{"compound": "monoclinic MoNb8Ti2", "space_group": "#12", "method": "DFT-r2SCAN", "crystallographic density Dx [g/cm^3]": 8.03, "energy above the lowest-energy combination of other phases [meV atom⁻¹]": 21, "cohesive energy [eV/atom]": 6.05, "electronic DOS g(EF) [per eV per atom]": 1.23}
{"compound": "orthorhombic In2Ca5P6", "space_group": "#55", "system": "T/K = 600", "method": "DFT-r2SCAN", "phonon thermal conductivity along the a axis [W/(m·K)]": 1.2, "κL,b [W/(m·K)]": 1.2, "c-axis phonon thermal conductivity kph [W/(m·K)]": 2.1}
{"compound": "orthorhombic In2SiSe4", "space_group": "#23", "method": "DD-r²SCANH with spin-orbit coupling", "difference between the lowest direct and fundamental band gaps (E_dir − Eg) in DD-r2SCANH [eV]": 0.36}
{"compound": "scheelite-type strontium molybdate", "system": "Sc replacing Mo, substituted fraction x = 1/4", "method": "DFT-PBEsol", "remark": "doubtful: it relaxed to a cell whose proportions differ from the given one's by over 8%", "substitution energy E_sub [eV]": 4.86}
{"compound": "monoclinic K3PuO4(OH)2·2H2O", "space_group": "#14", "method": "DFT-r2SCAN", "E_above_hull [meV atom⁻¹]": 0.0, "cohesive energy [eV/atom]": 4.06, "crystallographic density Dx [g/cm^3]": 3.79, "formation energy with SOC [eV/atom]": -1.725}
{"compound": "triclinic WCaON2", "space_group": "#1", "method": "r²SCAN shifted to the HSE06 gap", "refractive index along c* at a wavelength of 589 nm": 2.31, "principal refractive index at 589 nm (14° from a)": 2.60, "refractive index at 589 nm in a direction 44° from the b axis": 2.82}
{"compound": "Y5TiN6", "space_group": "C2/m", "system": "(010) surface, 10.1 Å film", "method": "DFT-HSE06", "calculated band-gap energy [eV]": 0.00}
{"compound": "Cu2ZnGeSe4(101) (I-42m) on top of La2O3(0001) (P-3m1)", "method": "r²SCAN+rVV10", "interface separation energy [J/m2]": 1.04, "shortest interfacial contact distance [Å]": 1.77, "interfacial dipole energy [eV]": 1.48}
{"compound": "cubic AuPdYLa", "space_group": "#216", "method": "DFT-r2SCAN", "real part of the dielectric function at 633 nm": 1.7, "imaginary dielectric function ε2(633 nm)": 8.5}
{"compound": "tetragonal NpCa3N4", "space_group": "#139", "method": "DFT-r2SCAN", "electron occupation of the 6d subshell per neptunium atom": 2.1, "Np 6d-band center vs. VBM (occupied states) [eV]": -2.47, "electron occupation of the 5f subshell per neptunium atom": 3.9, "Np 5f-band center vs. VBM (occupied states) [eV]": -0.94, "electron occupation of the 2p subshell per nitrogen atom": 4.3, "N 2p-band center vs. VBM (occupied states) [eV]": -1.60}
{"compound": "rhombohedral InZn3ScO6", "space_group": "#160", "method": "DFT-r2SCAN", "crystallographic density Dx [g/cm^3]": 5.467, "average nearest-neighbor distance ⟨dNN⟩ [Å]": 1.990, "a-axis lattice constant [Å]": 3.384, "unit cell dimension c [Å]": 41.53, "average of the 5 shortest interatomic distances from the In site [Å]": 2.051}
{"compound": "orthorhombic Al3FeTc2", "space_group": "#47", "system": "(110) surface plane", "method": "DFT-r2SCAN", "surface energy per unit area [J/m2]": 1.62}
{"compound": "In0.125Al0.0625Ga0.8125As0.75Sb0.25/In0.375Ga0.625As heterojunction, pseudomorphic on In0.375Ga0.625As(001)", "method": "HSE06 + SOC", "conduction band lineup (In0.375Ga0.625As measured from In0.125Al0.0625Ga0.8125As0.75Sb0.25) [eV]": -0.269, "valence band lineup (In0.125Al0.0625Ga0.8125As0.75Sb0.25 measured from In0.375Ga0.625As) [eV]": 0.229, "calculated band gap of In0.125Al0.0625Ga0.8125As0.75Sb0.25 [eV]": 0.782, "calculated band gap of In0.375Ga0.625As [eV]": 0.743}
{"compound": "Sc3Si5", "space_group": "P-62m", "method": "DFT-r2SCAN", "G [GPa]": 78.5, "E [GPa]": 187, "Poisson coefficient": 0.19, "crystallographic density Dx [g/cm^3]": 3.42, "modulus of hydrostatic compression [GPa]": 102, "universal anisotropic index": 0.05}
{"compound": "tetragonal BiTl3Te4", "space_group": "#139", "method": "DFT (LDA)", "lowest Γ-point phonon frequency excluding acoustic modes (imaginary reported as negative) [1/cm]": 22.25}
{"compound": "orthorhombic In4AuPtY2", "space_group": "#38", "method": "DFT-r2SCAN", "real part of the dielectric function at 633 nm": -1.4, "imaginary dielectric function ε2(633 nm)": 27}
{"compound": "LaRhCuP2", "space_group": "I-4m2", "method": "DFT-r2SCAN", "hyperbolic window width [eV]": 0.00, "mean imaginary part of the interband dielectric function from 800 to 2500 nm": 26}
{"compound": "tetragonal Zn4Ni15Co", "space_group": "#123", "method": "DFT-r2SCAN", "⟨V_Bader⟩(Co) [Å³]": 10.3, "⟨V_Bader⟩(Ni) [Å³]": 11.1, "⟨V_Bader⟩(Zn) [Å³]": 10.4}
{"compound": "tetragonal Ni4VNb4P4", "space_group": "#87", "method": "DFT-r2SCAN", "G [GPa]": 120, "E [GPa]": 306, "Poisson coefficient": 0.28, "crystallographic density Dx [g/cm^3]": 7.70, "modulus of hydrostatic compression [GPa]": 230, "universal anisotropic index": 0.08}
{"compound": "monoclinic AlAu3Ag", "space_group": "#14", "method": "DFT-r2SCAN", "Ag 4d contribution to N(EF) in states per eV per Ag atom": 0.052, "Au 5d contribution to N(EF) in states per eV per Au atom": 0.075, "Al 3p contribution to N(EF) in states per eV per Al atom": 0.37}
{"compound": "cubic In3S4", "space_group": "#227", "method": "DFT-r2SCAN", "magnetic moment [μB/atom]": 0.00}
{"compound": "monoclinic Sn4AsTeSe2", "space_group": "#10", "method": "r²SCAN+rVV10", "absorptive part of the interband relative permittivity at 0.5 eV": 19, "absorptive part of the interband relative permittivity at 0.75 eV": 4.4, "absorptive part of the interband relative permittivity at 1 eV": 3.6, "absorptive part of the interband relative permittivity at 1.25 eV": 17, "absorptive part of the interband relative permittivity at 1.5 eV": 46, "absorptive part of the interband relative permittivity at 2 eV": 50}
{"compound": "RhNb3(PO4)6", "space_group": "R3", "method": "r²SCAN + SOC", "SOC-corrected r2SCAN band gap [eV]": 1.88}
{"compound": "tetragonal Pd3CaB", "space_group": "#99", "method": "r²SCAN+rVV10", "calculated band-gap energy [eV]": 0.00}